Computed values

Fr2LiInAs2 (Ibam) | r2SCAN+rVV10 | mean Bader basin volume (Fr): 42.4 Å³ | mean Bader basin volume (Li): 4.2 Å³ | mean Bader basin volume (In): 21.6 Å³ | mean Bader basin volume (As): 40.3 Å³
C10H11BrN3O3Re (P-1) | r2SCAN+rVV10 | electrons per atom (filled shells, N 2p): 3.4 | band centre from the valence band top (filled shells, N 2p): -5.71 eV | electrons per atom (filled shells, H 1s): 0.6 | band centre from the valence band top (filled shells, H 1s): -5.58 eV | electrons per atom (filled shells, Br 4p): 5.6 | band centre from the valence band top (filled shells, Br 4p): -1.40 eV